DFT results

1. rhombohedral GeAs2Te4 in R-3m, No. 166, conduction-band electrons: HSE06 + SOC S at carrier concentration 1e+19 cm⁻³ and T = 600 K -334 μV/K, S at carrier concentration 1e+20 cm⁻³ and T = 600 K -186 μV/K, S at carrier concentration 1e+21 cm⁻³ and T = 600 K -104 μV/K
2. Ba2MgH6 in P-3m1, holes: r²SCAN + SOC S at carrier concentration 1e+18 cm⁻³ and T = 600 K 733 μV/K, S at carrier concentration 1e+19 cm⁻³ and T = 600 K 535 μV/K, S at carrier concentration 1e+20 cm⁻³ and T = 600 K 337 μV/K, S at carrier concentration 1e+21 cm⁻³ and T = 600 K 143 μV/K